Calculated properties

[AMSET in r2SCAN with spin-orbit coupling] BeSnP2 (I-42d), temperature: 300, carriers: holes, doping: 19: p-type carrier mobility at 300 K computed with AMSET = 275 cm² V⁻¹ s⁻¹, S (AMSET, p = 10¹⁹ cm⁻³, T = 300 K) = 281 μV/K, maximum p-type power factor at 300 K from AMSET = 32.5 μW/(cm K²)